At the r²SCAN+rVV10 level, CaThBr6 in Pmma shows a density of states effective mass of holes of 2.1 m₀, a 300 K effective density of valence-band states NV of 7.5e+19 cm^-3 and an E(VB) − E(VB−1) of 0.10 eV.
At the r²SCAN+rVV10 level, LiAsO2 in P21/c shows a density of states effective mass of holes of 6.5 m₀, a 300 K effective density of valence-band states NV of 4.1e+20 cm^-3 and an E(VB) − E(VB−1) of 0.01 eV.
According to r²SCAN+rVV10, PtTeCl2 in P-1 has a density of states effective mass of holes of 3.2 m₀, a 300 K effective density of valence-band states NV of 1.4e+20 cm^-3 and an E(VB) − E(VB−1) of 0.08 eV.
At the r²SCAN+rVV10 level, GdTbCl6 in C2 shows a density of states effective mass of holes of 1.4 m₀, a 300 K effective density of valence-band states NV of 4.2e+19 cm^-3, a VB1–VB2 splitting in the spin channel of the VBM of 0.21 eV and an energy spacing ΔE between the α- and β-spin valence-band tops of 0.13 eV.
According to r²SCAN+rVV10, C7H7AgO3S in P21/c has a density of states effective mass of holes of 5.3 m₀, a 300 K effective density of valence-band states NV of 3.1e+20 cm^-3 and an E(VB) − E(VB−1) of 0.03 eV.
At the r²SCAN+rVV10 level, scandium oxybromide in Pmmn shows a density of states effective mass of holes of 5.1 m₀, a 300 K effective density of valence-band states NV of 2.9e+20 cm^-3 and an E(VB) − E(VB−1) of 0.00 eV.
According to r²SCAN+rVV10, Sr2(CN2)I2 in C2/m has a density of states effective mass of holes of 2.6 m₀, a 300 K effective density of valence-band states NV of 1e+20 cm^-3 and an E(VB) − E(VB−1) of 0.00 eV.
According to r²SCAN+rVV10, C10H18N2O7Zn in P-1 has a density of states effective mass of holes of 8.9 m₀, a 300 K effective density of valence-band states NV of 6.6e+20 cm^-3 and an E(VB) − E(VB−1) of 0.00 eV.
According to r²SCAN+rVV10, HfTeS4 in P2/m has a density of states effective mass of holes of 0.69 m₀, a 300 K effective density of valence-band states NV of 1.4e+19 cm^-3 and an E(VB) − E(VB−1) of 0.63 eV.
At the r²SCAN+rVV10 level, Sb2OF8 in C2/m shows a density of states effective mass of holes of 7.4 m₀, a 300 K effective density of valence-band states NV of 5e+20 cm^-3 and an E(VB) − E(VB−1) of 0.34 eV.
At the r²SCAN+U+rVV10 level, NaNiCl4 in P-1 shows a density of states effective mass of holes of 3.8 m₀, a 300 K effective density of valence-band states NV of 1.8e+20 cm^-3 and a VB1–VB2 splitting in the spin channel of the VBM of 0.09 eV.
According to r²SCAN+rVV10, Ag3CuCl8 in C2/m has a density of states effective mass of holes of 6.0 m₀, a 300 K effective density of valence-band states NV of 3.6e+20 cm^-3 and a VB1–VB2 splitting in the spin channel of the VBM of 0.03 eV.